DFT results

Within r²SCAN+DMFT at 600 K, paramagnetic, Al3 Ni1 O6 (space group P1) (double counting: following, bands: r2scan, kelvin: 600) is found to have a largest screened local moment along one axis from paramagnetic DMFT of 0.96 μ_B and a largest instantaneous local magnetic moment along one axis from DMFT of 1.30 μ_B.
CuSiO3 (space group Pmma) (double counting: following, bands: r2scan, kelvin: 600) was studied in r²SCAN+DMFT at 600 K with no U on the anions, paramagnetic, where its largest screened local moment along one axis from paramagnetic DMFT equals 0.79 μ_B and its largest instantaneous local magnetic moment along one axis from DMFT equals 0.90 μ_B.